compound	space group	method	remark	result
Y2CuIn	Fm-3m	PET-OMat-S (machine-learned potential)	-	unit cell volume (16 atoms) 388.0 Å³
Hf2TiS6	P-3m1, #164	PBE+D3(BJ)	-	unit cell volume (Z = 1) 183.8 Å³
Li4SrCS	P-6m2, #187	GGA-PBEsol	-	volume of the conventional unit cell (7 atoms) 121.0 Å³; volume per atom 17.28 Å³
ThGeO4	I41/amd	MACE-MPA-0 (machine-learned potential)	-	unit cell volume 351.4 Å³; number of atoms in the cell 24; volume per atom 14.64 Å³
HfZrCSi	Pmc21, #26	GGA-PBEsol	-	cell volume (Z = 2) 112.7 Å³
Hg2Zn3CdS2Se4	P1, #1	HSE	-	volume of the conventional unit cell 298.4 Å³; number of atoms in the cell 12
ordered Si1.5Ge0.5C	P3m1, #156	GFN1-xTB (tight binding)	doubtful: it relaxed to a cell whose proportions differ from the given one's by over 8%	volume of the conventional unit cell (6 atoms) 87.08 Å³
SiSe	P63mc, #186	vdW-DF	-	unit cell volume (Z = 2) 118.9 Å³
PbGaF5	C2/c, #15	r²SCAN	-	volume of the unit cell (Z = 4) 425.3 Å³
Al5Si	P-62m, #189	PET-MAD-S 1.6 (machine-learned potential)	-	unit-cell volume 93.75 Å³; number of formula units Z 1
Cd4SeTe3	Pmm2	PET-OMAD-S+D3(BJ) (machine-learned potential)	-	unit cell volume 251.6 Å³; number of atoms in the cell 8; volume per atom 31.44 Å³
Ti12O7	R-3	r²SCAN	-	volume of the conventional unit cell (hexagonal axes, 57 atoms) 658.4 Å³; volume per atom 11.55 Å³
Cs6Fe4O9	C2, #5	r²SCAN	-	cell volume 791.9 Å³; number of formula units Z 2
rutile WO2	P42/mnm, #136	WC	-	cell volume V (6 atoms) 66.09 Å³
Sc4MnGa3	R-3m, #166	r²SCAN	-	unit cell volume (hexagonal axes) 453.1 Å³; number of atoms in the cell 24
Ca3VCAs2	P-6m2	GGA-PBE	-	unit cell volume 157.6 Å³; number of atoms in the cell 7